Computed values

| crystal | symmetry | system | method | remark | magnetic moment per atom [Bohr magnetons per atom] |
|---|---|---|---|---|---|
| IrNi5 | Cmmm, no. 65 | biaxial ε_∥ = -1.5%, (010) plane | r2SCAN meta-GGA | - | 0.77 |
| Ho6CoBi2 | P-62m | - | r2SCAN meta-GGA | 4f moments left out | 0.36 |
| Be2Al3BO8 | P21/m, no. 11 | - | r2SCAN meta-GGA | - | 0.00 |
| Sr2EuPaO6 | C2/m, no. 12 | - | r2SCAN meta-GGA | - | 0.60 |
| LiSrCuF6 | P312, no. 149 | +0.75% strain applied along the [1-100] axis | DFT (PBEsol) | - | 0.22 |
| RuTaO4 | I41md, no. 109 | - | r2SCAN meta-GGA | the magnetic order is undecided | 0.17 |
| EuPuF6 | Fm-3m | - | r2SCAN meta-GGA | - | 1.38 |
| BiNi2TiO6 | C2, no. 5 | - | r2SCAN+U+rVV10 | - | 0.00 |
| BaNiO3 | Pnma | - | HSE06 hybrid DFT | - | 0.00 |
| Cu2Al6O5(BO3)4 | Cm | - | r2SCAN+U | - | 0.00 |
| FeCu4Al5 | P4/mmm, no. 123 | - | r2SCAN meta-GGA | - | 0.00 |
| CsMnPO3F3 | C2221, no. 20 | - | r2SCAN+U | - | 0.00 |
| La2Cr3Si4 | P21/c, no. 14 | - | r2SCAN meta-GGA | - | 0.00 |
| Al2Sn2O5 | P-1, no. 2 | - | r2SCAN+rVV10 | - | 0.00 |
| Ag2FeGeSe4 | Pmn21, no. 31 | - | r2SCAN meta-GGA | not the ground state | 0.50 |
| Tl2MoOF5 | I4mm | - | r2SCAN+U+rVV10 | - | 0.11 |